Calculated properties

Sb2S3 (P21/c) (at 600 K) was studied in r²SCAN+rVV10, where its wavenumber below which modes carry 50% of the heat in a polycrystal with 100 nm grains equals 39 cm⁻¹ and its wavenumber below which modes carry 90% of the heat in a polycrystal with 100 nm grains equals 113 cm⁻¹.
Within r2SCAN, scandium zirconium silver oxide (Sc₂ZrAgO) (P4/mmm) is found to have an O quadrupolar coupling magnitude of 0.111 MHz and a position of the highest-frequency peak in the oxygen NQR spectrum of 0.033 MHz.
The (10-1) surface of Y2ScCrS6 (P21/c) (ending in S over S and S) was studied in r2SCAN, where its surface energy σ equals 0.89 J m-2.
Within r²SCAN+rVV10, rubidium magnesium cadmium antimonide (RbMg₂Cd₂Sb₃) (Pmmm) is found to have a VB1–VB2 splitting of 0.01 eV.